Computed values

When Ag2BeSiTe4 in I-4 is calculated with Boltzmann equation in r2SCAN, the coherence fraction κ_C/(κ_P + κ_C) at 300 K from r2SCAN BTE calculations is 5.85 %, the lattice thermal conductivity anisotropy ratio κ_max/κ_min at 300 K (BTE, r2SCAN) is 1.19, the 300 K lattice thermal conductivity (LTC) in the lowest-κ direction from r2SCAN Boltzmann transport calculations is 1.39 W m-1 K-1, the average frequency-normalised phonon linewidth at 300 K (Boltzmann transport, r2SCAN) is 2.73 % and the κ_l,avg (300 K, phonon BTE, r2SCAN) is 1.57 W m-1 K-1.